Simulation summary

Formula, Space group, Case, Theory, Result
Ag2GaBSe4, I-4, Se vacancy, DFT-HSE06, (+2/0) thermodynamic transition level above the valence band edge 0.58 eV; (+2/0) thermodynamic transition level below the conduction band edge 1.35 eV; (0/-1) thermodynamic transition level above the valence band edge 1.80 eV; (0/-1) thermodynamic transition level below the conduction band edge 0.14 eV; (-1/-2) thermodynamic transition level above the valence band edge 1.88 eV; (-1/-2) thermodynamic transition level below the conduction band edge 0.05 eV
CeVF6, C2/m, -, r2SCAN+U, effective mass of electrons 12.00 m_e